Calculated properties

DFT-PBEsol predicts that B2 RhAl (Pm-3m) has a cell volume of 26.26 Å³, a number of formula units Z of 1 and a volume per atom of 13.13 Å³.
r2SCAN+rVV10 predicts that Cs₃CuO₃ (No. 63) has a conventional cell volume of 676.8 Å³, a number of atoms in the cell of 28 and a volume per atom of 24.17 Å³.
DFT-r2SCAN predicts that MgFeBeH₆ (No. 146) has a unit cell volume (hexagonal axes, Z = 3) of 186.3 Å³.
DFT-r2SCAN predicts that Ti7MnFe16Si8 (Fm-3m) has a unit-cell volume (Z = 4) of 1430 Å³.